Simulation summary

## TaW₂MoAs₄ in Pmm2
SCAN results
cell volume V: 128.5 Å³
number of formula units Z: 1
volume per atom: 16.06 Å³

## MoSi2 in Fm-3m
LDA results
cell volume V (12 atoms): 192.3 Å³

## Pd2AuIn in P4/mmm
r2SCAN results
cell volume V: 66.44 Å³
number of formula units Z: 1
volume per atom: 16.61 Å³

## Ba₂YCo₃O₈ in P4/mmm
r2SCAN results
cell volume V: 175.3 Å³
number of atoms in the cell: 14

## Mg₅Ag₆Al in Immm
HSE06 results
cell volume V (Z = 2): 431.6 Å³
volume per atom: 17.98 Å³

## MgH₄O₂Br₂ in C2/m
SevenNet-0 (machine-learned potential) results
cell volume V: 293.2 Å³
number of formula units Z: 2

## Cd₅Hg₂Se₇ in R3m
SevenNet-l3i5 (machine-learned potential) results
cell volume V (hexagonal axes): 1269 Å³
number of formula units Z: 3

## InOCl (indium oxide chloride) in Pmmn
HSE06+D3 results
cell volume V (6 atoms): 113.9 Å³

## ordered Sc₀.₈₇₅Al₀.₁₂₅N in Cmmm
PET-OMAD-S (machine-learned potential) results
cell volume V: 345.9 Å³
number of atoms in the cell: 32

## ordered Ta₀.₅Nb₀.₅N in Imm2
PET-MAD-S 1.6 (machine-learned potential) results
cell volume V: 86.80 Å³
number of atoms in the cell: 8

## WPdGe in P-62m
PET-OMAD-S (machine-learned potential) results
cell volume V (Z = 3): 133.7 Å³
volume per atom: 14.86 Å³

## AsAlNSb in P3m1
PBE results
cell volume V: 87.00 Å³
number of atoms in the cell: 4